Computed values

Task: estimate the r2SCAN+U result for Fe1 O4 V1 Zn1 (space group Imma).
Answer: largest atomic moment 3.98 μB, magnetisation 0.47 T and lead of parallel spins over the best other order -67 meV per magnetic atom

Q: What does B3LYP give for F2 Fe1 O6 S2 (space group C2)?
A: The largest atomic moment is 3.51 μB, the magnetisation is 0.00 T and the lead of parallel spins over the best other order is -2 meV per magnetic atom.

Q: What does r2SCAN+rVV10 give for RbFeSBr2 (space group Pbcm)?
A: The largest atomic moment is 3.44 μB, the magnetisation is 0.00 T and the lead of parallel spins over the best other order is -404 meV per magnetic atom.

Task: estimate the DFT-r2SCAN result for Cu4 K1 O12 P3 (space group P-1).
Answer: largest atomic moment 0.71 μB, magnetisation 0.00 T and lead of parallel spins over the best other order -10 meV per magnetic atom

Task: estimate the r2SCAN+U result for Ba3Ni3ReO12 (space group Cm).
Answer: largest atomic moment 1.07 μB and magnetisation 0.00 T

Q: What does DFT-PBE give for Cs4RbGdTe4 (space group I222)?
A: The largest atomic moment is 6.96 μB, the magnetisation is 0.14 T and the lead of parallel spins over the best other order is 0.0 meV per magnetic atom.

Q: What does r2SCAN+U give for Co1 Mn1 O2 (space group Pna2_1)?
A: The largest atomic moment is 4.01 μB, the magnetisation is 0.46 T and the lead of parallel spins over the best other order is -111 meV per magnetic atom.

Task: estimate the DFT-r2SCAN result for Ge4 Mn3 Ni6 (space group P6/mmm).
Answer: largest atomic moment 4.05 μB, magnetisation 0.38 T, size of the spin polarisation at Fermi level 41 % and lead of parallel spins over the best other order -48 meV per magnetic atom

Q: What does r2SCAN+U give for Cr1 F3 Fe2 O3 (space group R-3) (remark: the magnetic order is undecided)?
A: The largest atomic moment is 4.01 μB.

Task: estimate the DFT-r2SCAN result for K1 Mn2 O6 Y1 (space group P4/mmm).
Answer: largest atomic moment 2.35 μB, magnetisation 0.00 T and lead of parallel spins over the best other order -95 meV per magnetic atom

Q: What does r2SCAN+U+rVV10 give for Br7 Mn2 Ru1 (space group P2/c)?
A: The largest atomic moment is 4.55 μB.

Task: estimate the r2SCAN+rVV10 result for Ba1 Cr1 O3 (space group P4/mmm).
Answer: largest atomic moment 1.63 μB, magnetisation 0.00 T and lead of parallel spins over the best other order -47 meV per magnetic atom